{"formula": "Na2Ba6TaBiO12", "sg": "R-3", "xc": "DFT (LDA)", "volume of the unit cell (hexagonal axes, Z = 3) [Å³]": 1080}
{"formula": "In3GaAl2As6", "sg": "Pmm2, No. 25", "xc": "DFT-PBEsol", "conventional cell volume (12 atoms) [Å³]": 304.5, "volume per atom [Å³]": 25.38}
{"formula": "Zr5C2N3", "sg": "R-3m, No. 166", "xc": "DFT-PBE", "unit cell volume (hexagonal axes) [Å³]": 375.5, "number of atoms in the cell": 30}
{"formula": "Pd3Ag2Sb", "sg": "Cmmm, No. 65", "xc": "OFR2", "unit cell volume (12 atoms) [Å³]": 196.6}
{"formula": "CdZn3Se4", "sg": "I-42m", "xc": "DFT (r2SCAN)", "unit-cell volume [Å³]": 385.8, "number of atoms in the cell": 16}
{"formula": "Sr3Co2O5I2", "sg": "C2/m, No. 12", "xc": "DFT (r2SCAN)", "conventional cell volume [Å³]": 903.4, "number of formula units Z": 4, "volume per atom [Å³]": 18.82}
{"formula": "Mg2ScPd9", "sg": "R-3m, No. 166", "xc": "PET-OMat-S (machine-learned potential)", "unit cell volume (hexagonal axes) [Å³]": 625.1, "number of atoms in the cell": 36}
{"formula": "KAgTe2", "sg": "I4/mmm, No. 139", "xc": "r2SCAN+rVV10", "unit cell volume [Å³]": 491.5, "number of formula units Z": 4}
{"formula": "AuCo2Sn2", "sg": "Pmma, No. 51", "xc": "DFT (r2SCAN)", "cell volume V [Å³]": 164.6, "number of atoms in the cell": 10}
{"formula": "Nb2NiSe5", "sg": "Cmcm, No. 63", "xc": "r2SCAN+rVV10", "cell volume [Å³]": 705.9, "number of formula units Z": 4}
{"formula": "Ta2GaC", "sg": "R-3m", "xc": "DFT (r2SCAN)", "cell volume (hexagonal axes) [Å³]": 172.4, "number of atoms in the cell": 12, "volume per atom [Å³]": 14.36}
{"formula": "Cr2FeAl", "sg": "Pmmm, No. 47", "xc": "DFT (r2SCAN)", "remark": "doubtful: it relaxed to a cell whose proportions differ from the given one's by over 8%", "cell volume V (Z = 1) [Å³]": 52.02}
{"formula": "Zr2FeN", "sg": "P6_3/mmc, No. 194", "xc": "PET-OMat-S (machine-learned potential)", "conventional cell volume (Z = 2) [Å³]": 119.7}
{"formula": "La2Lu2SiGeO", "sg": "Cmmm, No. 65", "xc": "DFT (r2SCAN)", "cell volume [Å³]": 649.9, "number of atoms in the cell": 28, "volume per atom [Å³]": 23.21}
{"formula": "GeSi5N8", "sg": "Pm, No. 6", "xc": "DFT-PBEsol", "volume of the conventional unit cell [Å³]": 150.8, "number of atoms in the cell": 14}
{"formula": "Zn2Cd2SeTe3", "sg": "R3m, No. 160", "xc": "DFT-PBE", "volume of the unit cell (hexagonal axes, 24 atoms) [Å³]": 748.6}
{"formula": "Zn4P2Se", "sg": "I-4m2", "xc": "DFT (r2SCAN)", "unit cell volume [Å³]": 270.6, "number of atoms in the cell": 14}
{"formula": "SnSi11", "sg": "P1, No. 1", "xc": "RPBE", "unit cell volume (12 atoms) [Å³]": 262.8}
{"formula": "Sc5Sb4Se", "sg": "I4/m, No. 87", "xc": "DFT-PBEsol", "cell volume V (Z = 2) [Å³]": 470.9, "volume per atom [Å³]": 23.55}
{"formula": "KLi2As", "sg": "Pmmn, No. 59", "xc": "TM", "cell volume (8 atoms) [Å³]": 179.4, "volume per atom [Å³]": 22.43}
{"formula": "ZrSiGe2", "sg": "P-4m2", "xc": "DFT-PBEsol", "cell volume V (Z = 1) [Å³]": 97.54, "volume per atom [Å³]": 24.38}
{"formula": "Ag3NbS4", "sg": "P-43m, No. 215", "xc": "SCAN", "volume of the conventional unit cell (Z = 1) [Å³]": 218.0}
{"formula": "BaSnZnSb2", "sg": "Cmc21", "xc": "hybrid DFT (HSE06)", "unit cell volume (20 atoms) [Å³]": 632.2}
{"formula": "SrHgGeSe4", "sg": "Ama2, No. 40", "xc": "r2SCAN+rVV10", "unit cell volume [Å³]": 777.6, "number of formula units Z": 4}
{"formula": "Bi3Mg2Ta3O14", "sg": "P1, No. 1", "xc": "DFT (r2SCAN)", "cell volume (Z = 1) [Å³]": 293.9}
{"formula": "IrTeI", "sg": "P2_1/c, No. 14", "xc": "r2SCAN+rVV10", "volume of the unit cell [Å³]": 328.1, "number of atoms in the cell": 12}
{"formula": "Tl2SiS3", "sg": "P-1, No. 2", "xc": "DFT (r2SCAN)", "volume of the unit cell (Z = 2) [Å³]": 326.3}
{"formula": "MnFeF5", "sg": "Cmcm", "xc": "r2SCAN+U", "volume of the conventional unit cell (28 atoms) [Å³]": 376.6}
{"formula": "cubic zirconium(III) nitride", "xc": "DFT (r2SCAN)", "volume of the conventional unit cell [Å³]": 96.21, "number of formula units Z": 4, "volume per atom [Å³]": 12.03}
{"formula": "BaHfIr", "sg": "P4/nmm, No. 129", "xc": "DFT (r2SCAN)", "cell volume (Z = 2) [Å³]": 194.6, "volume per atom [Å³]": 32.44}
{"formula": "Y3MoN5", "sg": "P2_1/m, No. 11", "xc": "DFT (r2SCAN)", "cell volume (Z = 8) [Å³]": 1076, "volume per atom [Å³]": 14.94}
{"formula": "CsHg2InTe4", "sg": "I222, No. 23", "xc": "hybrid DFT (HSE06)", "volume of the conventional unit cell (16 atoms) [Å³]": 687.7, "volume per atom [Å³]": 42.98}